## PbSi9 (space group I-4m2, No. 119)
MACE-MPA-0 (machine-learned potential) results
unit cell volume: 443.4 Å³
number of formula units Z: 2

## MnCoS2 (space group R-3m, No. 166)
MACE-MPA-0 (machine-learned potential) results
volume of the unit cell (hexagonal axes, Z = 3): 178.2 Å³
volume per atom: 14.85 Å³

## KHfCl3 (space group P63/mmc, No. 194)
PET-OMat-S (machine-learned potential) results
unit cell volume: 272.4 Å³
number of atoms in the cell: 10

## Ba2FeTaO6 (space group P4/mmm)
PET-OMat-S (machine-learned potential) results
unit cell volume: 138.8 Å³
number of formula units Z: 1

## Rh6Ga5Ge (space group Cmmm, No. 65)
DFT (r2SCAN) results
cell volume V (24 atoms): 327.6 Å³
volume per atom: 13.65 Å³

## Cd4Se3S (space group P-43m)
DFT (r2SCAN) results
unit cell volume (8 atoms): 224.1 Å³

## Sc2FeSe4 (space group Fd-3m)
DFT-PBE results
unit cell volume: 1339 Å³
number of atoms in the cell: 56

## MnPd7 (space group Cmmm, No. 65)
DFT (r2SCAN) results
unit cell volume: 238.9 Å³
number of atoms in the cell: 16
volume per atom: 14.93 Å³

## Ta5Mo2 (space group R-3m, No. 166)
EAM (force field) results
unit-cell volume (hexagonal axes): 362.6 Å³
number of atoms in the cell: 21

## LaRuAsO (space group P4/nmm)
PBEsol+U results
volume of the unit cell (Z = 2): 141.0 Å³

## Au3Bi (space group I4/mmm, No. 139)
DFT (r2SCAN) results
cell volume: 163.4 Å³
number of formula units Z: 2

## zirconium(IV) nitride (Zr3N4) (space group P21/m, No. 11)
DFT (r2SCAN) results
conventional cell volume: 177.4 Å³
number of atoms in the cell: 14

## YFe3 (space group R-3m, No. 166)
DFT (r2SCAN) results
cell volume (hexagonal axes, Z = 9): 569.0 Å³
volume per atom: 15.80 Å³

## Ba8Be24O31 (space group C2)
DFT (r2SCAN) results
unit cell volume: 1381 Å³
number of atoms in the cell: 126
volume per atom: 10.96 Å³

## Zn3CdSe8 (space group R-3, No. 148)
DFT-PBEsol results
cell volume V (hexagonal axes): 761.8 Å³
number of formula units Z: 3

## HfSe (space group P63/mmc)
PET-OMat-S (machine-learned potential) results
unit cell volume (Z = 2): 77.32 Å³
volume per atom: 19.33 Å³

## MnNi5Cu6 (space group Immm, No. 71)
DFT-PBEsol results
unit cell volume: 264.0 Å³
number of formula units Z: 2

## PdIn6 (space group P4/mmm, No. 123)
DFT-PBEsol results
unit cell volume: 167.4 Å³
number of atoms in the cell: 7

## KBaBiO4 (space group P4/nmm, No. 129)
r²SCAN+rVV10 results
conventional cell volume (14 atoms): 240.0 Å³

## YScCu2 (space group Fm-3m, No. 225)
DFT-PBE results
unit cell volume: 306.6 Å³
number of formula units Z: 4

## Mn2NiPd3Ge3 (space group Amm2)
AM05 results
unit cell volume: 249.3 Å³
number of atoms in the cell: 18

## Cs3Al4Rh2F21 (space group Cmcm, No. 63)
r²SCAN+rVV10 results
unit cell volume (Z = 4): 1745 Å³
volume per atom: 14.54 Å³

## delta-AuSn
DFT-PBE results
unit cell volume (4 atoms): 95.38 Å³
volume per atom: 23.85 Å³

## NiCu2Sn4 (space group R-3m, No. 166)
DFT-PBEsol results
unit cell volume (hexagonal axes): 401.8 Å³
number of atoms in the cell: 21

## altaite (lead telluride)
DFT-PBE results
cell volume V (Z = 4): 283.1 Å³

## Nb4Ru (space group R-3m)
DFT-PBEsol results
conventional cell volume (hexagonal axes, Z = 3): 247.9 Å³

## 3R-WS2 (space group R3m)
DFT (LDA) results
conventional cell volume (hexagonal axes): 154.6 Å³
number of atoms in the cell: 9

## Ba3CaGeN4 (space group P21/c)
DFT (r2SCAN) results
unit cell volume (36 atoms): 699.8 Å³
volume per atom: 19.44 Å³

## AgNaVF6 (space group F-43m, No. 216)
DFT-PBEsol results
unit cell volume: 585.1 Å³
number of formula units Z: 4
volume per atom: 16.25 Å³

## Sn4Se7S (space group R3m)
r²SCAN+rVV10 results
cell volume (hexagonal axes, 36 atoms): 949.6 Å³

## TiNiPb (space group Cmcm, No. 63)
PET-OMat-S (machine-learned potential) results
unit-cell volume: 203.0 Å³
number of atoms in the cell: 12
volume per atom: 16.91 Å³

## MoCu3S4 (space group P-43m)
PET-OMat-S (machine-learned potential) results
cell volume V (Z = 1): 158.6 Å³